Simulation summary

[DFT (r2SCAN)] SrMg2In3 [Cmcm]: field gradient Vzz (Sr) = 2.75 ×10²¹ V/m², field gradient's asymmetry (Sr) = 0.51, quadrupole coupling size (Sr) = 20.3 MHz, highest NQR line (Sr) = 3.30 MHz, field gradient Vzz (Mg) = 0.60 ×10²¹ V/m², field gradient's asymmetry (Mg) = 0.54
[DFT (r2SCAN)] MgBi2O4 [C2/m, no. 12]: field gradient Vzz (Bi) = -60.5 ×10²¹ V/m², field gradient's asymmetry (Bi) = 0.37, quadrupole coupling size (Bi) = 618 MHz, highest NQR line (Bi) = 102 MHz, field gradient Vzz (Mg) = -2.12 ×10²¹ V/m², field gradient's asymmetry (Mg) = 0.76
[DFT (r2SCAN)] SrAu5In2 [Immm]: field gradient Vzz (Sr) = 5.05 ×10²¹ V/m², field gradient's asymmetry (Sr) = 0.27, quadrupole coupling size (Sr) = 37.2 MHz, highest NQR line (Sr) = 6.17 MHz, field gradient Vzz (In) = 11.4 ×10²¹ V/m², field gradient's asymmetry (In) = 0.78
[DFT (r2SCAN)] La2Cu6P3 [P-62m]: field gradient Vzz (La) = -0.92 ×10²¹ V/m², field gradient's asymmetry (La) = 0.00, quadrupole coupling size (La) = 4.58 MHz, highest NQR line (La) = 0.981 MHz, field gradient Vzz (P) = 2.97 ×10²¹ V/m², field gradient's asymmetry (P) = 0.20
[DFT (r2SCAN)] Mn2LaGeN [Cmcm, no. 63]: field gradient Vzz (La) = -8.02 ×10²¹ V/m², field gradient's asymmetry (La) = 0.00, quadrupole coupling size (La) = 39.9 MHz, highest NQR line (La) = 8.56 MHz, field gradient Vzz (Mn) = -4.54 ×10²¹ V/m², field gradient's asymmetry (Mn) = 0.74
[r²SCAN+rVV10] RbSe6 [C2/c]: field gradient Vzz (Rb) = -2.31 ×10²¹ V/m², field gradient's asymmetry (Rb) = 0.22, quadrupole coupling size (Rb) = 7.44 MHz, highest NQR line (Rb) = 3.75 MHz
[r²SCAN+rVV10] C8H9BrN2O4 [P-1, no. 2]: field gradient Vzz (Br) = 77.6 ×10²¹ V/m², field gradient's asymmetry (Br) = 0.10, quadrupole coupling size (Br) = 579 MHz, highest NQR line (Br) = 290 MHz
[DFT (r2SCAN)] europium orthovanadate (EuVO4) [I41/amd, no. 141]: field gradient Vzz (V) = -4.26 ×10²¹ V/m², field gradient's asymmetry (V) = 0.22, quadrupole coupling size (V) = 5.36 MHz, highest NQR line (V) = 1.14 MHz, field gradient Vzz (O) = 2.01 ×10²¹ V/m², field gradient's asymmetry (O) = 0.72
[DFT (r2SCAN)] Y3Rh5Ga2 [P4/mbm]: field gradient Vzz (Ga) = -3.28 ×10²¹ V/m², field gradient's asymmetry (Ga) = 0.08, quadrupole coupling size (Ga) = 13.6 MHz, highest NQR line (Ga) = 6.78 MHz
[DFT (r2SCAN)] tetragonal lanthanum vanadate: field gradient Vzz (La) = 0.095 ×10²¹ V/m², field gradient's asymmetry (La) = 0.00, quadrupole coupling size (La) = 0.474 MHz, highest NQR line (La) = 0.102 MHz, field gradient Vzz (V) = -4.59 ×10²¹ V/m², field gradient's asymmetry (V) = 0.00
[DFT (r2SCAN)] InZn10Mg [Pmmm, no. 47]: field gradient Vzz (Mg) = 0.63 ×10²¹ V/m², field gradient's asymmetry (Mg) = 0.15, quadrupole coupling size (Mg) = 3.02 MHz, highest NQR line (Mg) = 0.903 MHz, field gradient Vzz (In) = 4.74 ×10²¹ V/m², field gradient's asymmetry (In) = 0.12
[DFT (r2SCAN)] K2HoWO8P [Ibca, no. 73]: field gradient Vzz (K) = -2.55 ×10²¹ V/m², field gradient's asymmetry (K) = 0.31, quadrupole coupling size (K) = 3.71 MHz, highest NQR line (K) = 1.89 MHz, field gradient Vzz (W) = 8.02 ×10²¹ V/m², field gradient's asymmetry (W) = 0.76